Calculated properties

1. K2 O7 Sr1 Ta2 (I4/mmm, no. 139): r²SCAN conventional cell volume 344.7 Å³, number of atoms in the cell 24
2. N4 Sc2 Sn1 Zn1 (I-4, no. 82): MS0 unit-cell volume 227.2 Å³, number of atoms in the cell 16, volume per atom 14.20 Å³
3. Al7N3Sb4 (R3): HSE cell volume V (hexagonal axes) 778.2 Å³, number of atoms in the cell 42
4. Al2 Co3 Mn3 (P-4m2, no. 115): GGA-PBEsol unit cell volume (Z = 1) 91.78 Å³
5. Ag2InSbO6 (Ibca): r2SCAN+rVV10 unit cell volume 1038 Å³, number of formula units Z 8
6. Cu4 Pd3 Zn1 (Im-3m, no. 229): SOGGA cell volume V 203.4 Å³, number of atoms in the cell 16
7. Ge1 Li2 Sn1 Te4 (Fmm2, no. 42): HSE cell volume 1014 Å³, number of formula units Z 4, volume per atom 31.68 Å³
8. Mn4 Ta1 Ti3 (Fmmm, no. 69): GGA-PBEsol cell volume (64 atoms) 832.9 Å³, volume per atom 13.01 Å³
9. AmMoO5 (P21/c): r²SCAN cell volume V (Z = 4) 397.6 Å³
10. Co1 S6 Ti1 W2 (Pbcm, no. 57): r2SCAN+rVV10 unit-cell volume 1302 Å³, number of formula units Z 8, volume per atom 16.27 Å³
11. Ge1 N4 Si2 (P21/m, no. 11): PET-OMat-S+D3(BJ) (machine-learned potential) cell volume V (14 atoms) 155.3 Å³
12. Ca1 S3 (Pmm2, no. 25): optB86b-vdW (remark: doubtful: the k-mesh, or the interpolation on it, may be too coarse) unit cell volume (Z = 1) 85.15 Å³